First-principles data

r²SCAN gives YPd2B (P6222) a magnetic moment of 0.00 μB/formula unit. r²SCAN+U predicts that Sr3Ni2O6 (I4/mmm) (remark: the magnetic order is undecided) has a magnetic moment of 0.00 μB/formula unit.